* monoclinic Mg7Al22O40 in C2, monoclinic: r2SCAN unit cell volume (Z = 2) 1307 Å³, volume per atom 9.470 Å³
* hcp cadmium in P63/mmc, hexagonal: rVV10 volume of the unit cell (2 atoms) 46.40 Å³
* orthorhombic MnTiO4 in Cmmm, orthorhombic: r²SCAN+U volume of the conventional unit cell 118.4 Å³, number of atoms in the cell 12
* LiY2Cu2 in P4/mbm: HSE06 volume of the unit cell 218.5 Å³, number of formula units Z 2
* trigonal BaZrPd2Sb2 in P-3m1, trigonal: r2SCAN unit cell volume (Z = 1) 149.7 Å³, volume per atom 24.95 Å³
* tetragonal NiRu in P4/mmm, tetragonal: SevenNet-l3i5 (machine-learned potential) volume of the conventional unit cell (2 atoms) 24.68 Å³
* orthorhombic In3AsSb2 in Imm2, orthorhombic: MACE-MPA-0 (machine-learned potential) cell volume V 407.3 Å³, number of atoms in the cell 12
* rhombohedral Ta3As2Te2 in R-3m, rhombohedral: r2SCAN unit-cell volume (hexagonal axes, 42 atoms) 921.5 Å³
* cubic Al3GaSb4 in P-43m, cubic: PBE cell volume V 240.1 Å³, number of formula units Z 1, volume per atom 30.02 Å³
* rock-salt tin monophosphide: HSE12s unit cell volume 168.1 Å³, number of atoms in the cell 8
* rhombohedral Au2BrI in R3m, rhombohedral: PET-OMat-S (machine-learned potential) unit cell volume (hexagonal axes) 394.3 Å³, number of formula units Z 3
* orthorhombic La2LuTaO7 in Cmmm, orthorhombic: MACE-MPA-0 (machine-learned potential) unit cell volume (22 atoms) 323.9 Å³, volume per atom 14.72 Å³
* tetragonal CsCaHCl2 in P4/mmm, tetragonal: MS0 volume of the conventional unit cell (5 atoms) 139.7 Å³, volume per atom 27.94 Å³
* cubic sodium (Na) in Im-3m, cubic: PBE cell volume (2 atoms) 74.21 Å³
* tetragonal La5Ga3 in I4/mcm, tetragonal: r2SCAN volume of the unit cell (Z = 4) 957.1 Å³
* rhombohedral tungsten dinitride (WN2) in R-3m, rhombohedral: BEEF-vdW unit cell volume (hexagonal axes, Z = 3) 90.14 Å³
* orthorhombic KNaTiO3 in Cmcm, orthorhombic: HSE06 unit cell volume (24 atoms) 348.7 Å³, volume per atom 14.53 Å³
* monoclinic Ag2Au3In in C2, monoclinic: SevenNet-l3i5 (machine-learned potential) volume of the conventional unit cell 224.9 Å³, number of atoms in the cell 12
* monoclinic Ge2SiAs3 in C2/m, monoclinic: r²SCAN+rVV10 conventional cell volume 562.1 Å³, number of atoms in the cell 24, volume per atom 23.42 Å³
* monoclinic ordered UO2Br0.5Cl1.5 in C2/m, monoclinic: r²SCAN+U cell volume (40 atoms) 1455 Å³
* tetragonal InGa2As3 in I-4m2, tetragonal: PBEsol unit cell volume (Z = 2) 293.1 Å³, volume per atom 24.43 Å³
* CsRbAuBr in R3m: r²SCAN+rVV10 conventional cell volume (hexagonal axes) 518.2 Å³, number of formula units Z 3, volume per atom 43.18 Å³
* Ce2H2IBr3 in P3m1: r²SCAN+rVV10 unit cell volume (Z = 1) 205.6 Å³
* orthorhombic Fr2CuAgO4 in Amm2, orthorhombic: HISS unit cell volume (Z = 2) 383.2 Å³, volume per atom 23.95 Å³
* rhombohedral SnGeN2 in R-3m, rhombohedral: PBE unit cell volume (hexagonal axes) 152.6 Å³, number of formula units Z 3
* trigonal CsAgHfF6 in P312, trigonal: PET-MAD-S 1.6 (machine-learned potential) cell volume V 196.1 Å³, number of formula units Z 1
* trigonal HfZr2Co3 in P-3m1, trigonal: PBEsol (remark: doubtful) cell volume 184.3 Å³, number of formula units Z 2
* Pd7Ni2Sn2Sb in P-3m1: PBEsol cell volume V 181.9 Å³, number of formula units Z 1
* monoclinic NbSe2Br2 in C2/m, monoclinic: HSE06+D3 volume of the unit cell 482.0 Å³, number of atoms in the cell 20
* triclinic Na2Be4(B2O5)(BO3)2 in P1, triclinic: PBE+D3 unit cell volume 1616 Å³, number of formula units Z 8
* orthorhombic ScPtAl in Pnma, orthorhombic: PBEsol volume of the conventional unit cell (Z = 4) 206.0 Å³
* monoclinic Tl2MgSnTe4 in P2/m, monoclinic: r²SCAN+rVV10 cell volume V (Z = 1) 248.6 Å³